Task: estimate the HISS result for MgZrIrCu in F-43m.
Answer: unit-cell volume 259.5 Å³, number of atoms in the cell 16 and volume per atom 16.22 Å³

Task: estimate the PET-MAD-S 1.6 (machine-learned potential) result for Cd3Zn2Te5 in I-4m2.
Answer: cell volume V 647.7 Å³ and number of formula units Z 2

Task: estimate the PET-MAD-S 1.6 (machine-learned potential) result for gallium(III) arsenide.
Answer: volume of the conventional unit cell (Z = 4) 182.6 Å³ and volume per atom 22.83 Å³

Q: What does HSE06 hybrid DFT give for NiCuAl2 in Cmme?
A: The unit cell volume is 201.5 Å³ and the number of formula units Z is 4.

Q: What does r2SCAN meta-GGA give for RhPt<sub>2</sub> in Immm?
A: The volume of the conventional unit cell (6 atoms) is 88.60 Å³.

Task: estimate the PET-MAD-S 1.6 (machine-learned potential) result for La<sub>2</sub>SiGe in P2<sub>1</sub>/m.
Answer: unit cell volume 208.7 Å³ and number of formula units Z 2

Task: estimate the HSE06 hybrid DFT result for zinc-blende magnesium sulphide.
Answer: cell volume (Z = 4) 181.6 Å³ and volume per atom 22.70 Å³

Q: What does r2SCAN meta-GGA give for TlGa3AlP5 in R3m?
A: The volume of the conventional unit cell (hexagonal axes) is 648.1 Å³ and the number of formula units Z is 3.

Task: estimate the r2SCAN meta-GGA result for NiGaSb in F-43m.
Answer: unit cell volume 211.7 Å³ and number of atoms in the cell 12

Task: estimate the DFT (PBEsol) result for Ti2ZnGe3 in Amm2.
Answer: cell volume (Z = 2) 184.0 Å³

Task: estimate the DFT (PBEsol) result for HfPt<sub>6</sub>Ga in P4/mmm.
Answer: unit cell volume 122.4 Å³ and number of atoms in the cell 8

Task: estimate the r2SCAN meta-GGA result for BaCu<sub>3</sub>Ga<sub>2</sub> in Cmcm.
Answer: conventional cell volume (24 atoms) 441.4 Å³ and volume per atom 18.39 Å³